First-principles data

Calculations on monoclinic MnIr5 [P2/m, No. 10] with DFT (r2SCAN) (remark: other calculations of this phase find no net moment) yield a magnetic moment of 2.02 μB per formula unit. Calculations on monoclinic RbNa2Ce3S6 [C2/m, No. 12] with hybrid DFT (HSE06) (remark: another spin order may be lower) yield a magnetic moment of 3.0 μB per formula unit.